Simulation summary

- La3MnO6 [Cmc21]: r2SCAN+U formation energy -3.3 eV atom⁻¹
- germanium(II) iodide (GeI2) [P63mc], lattice fixed to that of GeAt2: r2SCAN+rVV10 electron band mass 0.32 m_0
- Sc2FeAl4Ge2 [I4/mmm]: r2SCAN cell volume per atom 17 Å^3/atom
- Ca6InN5 [P63/mcm]: r2SCAN (remark: has imaginary modes; without LO-TO splitting) highest optical phonon frequency at Γ 698 cm⁻¹
- BaSrPdAl [R3m]: PBEsol lowest zone-center optical phonon frequency (negative if imaginary) 54.04 cm⁻¹, ρph(300 K) in the ab plane 54.89 μΩ·cm, phonon-limited electrical resistivity ρc at 300 K 76.36 μΩ·cm, λe-ph 0.493, average distance an electron travels between collisions at 300 K 3.786 nm
- NaSrRuSiO6 [F-43m]: HSE06 cell volume per atom 10 Å^3/atom
- La2Pd2In [P4/mbm]: r2SCAN unscreened Drude plasma energy 3.46 eV, lowest principal unscreened plasma frequency 3.33 eV, lowest plasmon excitation energy 10.79 eV, negative of the ratio of the real to the imaginary part of the permittivity at 633 nm 0.15, fraction of incident sunlight absorbed by an opaque specimen 43 %, visible light transmission (VLT) through a 10 nm film 34 %
- Pd7Ga [Fm-3m]: r2SCAN unscreened Drude plasma energy 4.37 eV, lowest plasmon excitation energy 22.61 eV, negative of the ratio of the real to the imaginary part of the permittivity at 633 nm 0.79, fraction of incident sunlight absorbed by an opaque specimen 28 %, visible light transmission (VLT) through a 10 nm film 25 %, mean imaginary part of the interband dielectric function from 800 to 2500 nm 71
- Hg2ZnSe2Te [I-4m2]: SevenNet-0 (machine-learned potential) cell volume per atom 30 Å^3/atom
- Ga2AlIn5N8 [P1]: r2SCAN (remark: doubtful) direction-averaged optical dielectric constant 6.654, long-wavelength refractive index n∞ averaged over polarisation directions 2.579
- CuPtAsSe2 [Cmc21]: r2SCAN theoretical E_gap 0.0 eV
- junction between Ge0.96875Sn0.03125 and In0.0625Ga0.9375As, strained to GaAs (110): HSE06+SOC (remark: this method failed a lab check: barrier for electrons) conduction-band offset (In0.0625Ga0.9375As minus Ge0.96875Sn0.03125) 0.0150 eV
- NiAu [P4/nmm]: PBEsol+SOC average DOS within approximately ±0.2 eV of the Fermi level 1.078 states/eV per atom, max. atomic spin moment ms 0.483 Bohr magnetons, maximum absolute m_orb over all atomic sites 0.050 Bohr magnetons
- Sr3WCr2MnCu2 [P-3m1]: r2SCAN magnetization M 0.0 μB per atom
- ZnPtTeO6 [P42nm]: r2SCAN number of 3d electrons per zinc atom in filled states 9.9, band center ε_3d − E_VBM of occupied Zn states -4.51 eV, number of 5d electrons per platinum atom in filled states 7.6, band center ε_5d − E_VBM of occupied Pt states -3.76 eV, number of 5s electrons per tellurium atom in filled states 0.8, band center ε_5s − E_VBM of occupied Te states -10.70 eV
- LuNi7O12 [Im-3]: PBEsol+DMFT theoretical E_gap 0.0 eV